Formula  Functional  Interlayer sliding barrier [meV Å⁻²]  Sliding energy barrier (higher value if there are two interlayer gaps) [meV Å⁻²]
1T-TiS$_2$  rev-vdW-DF2  4.15  4.15